First-principles data

ScLiS2 (P-3m1) was studied in rSCAN, where its formation energy per atom equals -2.03 eV atom⁻¹.

Within r2SCAN, Ga3Au4La2Sb (P-4m2) is found to have a Re εr at 633 nm wavelength of -2.7 and an optical dielectric constant (imaginary part, 633 nm) of 18.

Within vdW-DF2, In4P2AsSb (P3m1) (ε_biax = -3% in the (0001) plane) is found to have a lowest optical phonon frequency at Γ (imaginary shown as negative) of 23.96 cm^-1.

Within r2SCAN, a BiPbLa2(010) slab (Cmcm) is found to have a non-dissociative NH3 adsorption energy with the r2SCAN functional of -0.76 eV.

Within r2SCAN+rVV10 with HSE06 band edges, interstitial tellurium (Te_i) in Ca5BaTe6 (C2/m) (defect formation energy minimized over growth conditions) is found to have an E_form at the VBM (q = +2) of 1.96 eV, an E_form at the VBM (q = +1) of 1.61 eV, an E_form at the VBM (q = 0) of 1.80 eV, an E_form at the VBM (q = -1) of 4.14 eV and an E_form at the VBM (q = -2) of 6.47 eV.

Within r2SCAN, Ag3Au2 (Immm) ([010]–[100] shear strain: +1.8%) is found to have a calculated band gap Eg of 0.00 eV.

Nb2Ti2La2Ba3O15 (P-3m1) was studied in r2SCAN, where its mass density equals 6.24 g/cm³.

Within Boltzmann equation in PET-MAD, on a structure that the potential relaxed and DFT didn't, Al2ZnGeN4 (I-42m) (temperature: 300) is found to have a relative coherence contribution to the lattice thermal conductivity at room temperature (BTE, machine-learned potential) of 0.24 %, a relative contribution of four-phonon processes to the scattering of heat-carrying modes at room temperature, from the Boltzmann transport equation with a machine-learned potential of 2.3 %, a MLIP-BTE mean free path Λ50 at 50% thermal conductivity accumulation at room temperature of 330.0 nm, a lattice thermal conductivity κa at room temperature (Boltzmann transport, ML potential) of 88.04 W/mK, a MLIP-BTE κl ∥ b at room temperature of 88.04 W/mK and a κph ∥ c (300 K, BTE, ML potential) of 73.91 W/mK.

Within HSE06, the (110) surface of thortveitite-type Ca2As2O7 (C2/m) (ending in 2 O over Ca, from the bulk band edges) is found to have a surface ionization energy of 7.70 eV.

Ag2CuPd6 (Fmmm) was studied in r2SCAN, where its Pd-4d N(EF) per eV per Pd atom equals 0.94, its Cu-3d N(EF) per eV per Cu atom equals 0.21 and its Ag-4d N(EF) per eV per Ag atom equals 0.12.

Within PBEsol, Li substituting for Al in B2 IrAl (Pm-3m) (1 in 16) is found to have a DOS within ~0.4 eV of EF of 0.128 states/eV per atom.

EuB4O7 (Pmn21) was studied in r2SCAN and HSE06, where its ωLO,max equals 1342 cm^-1.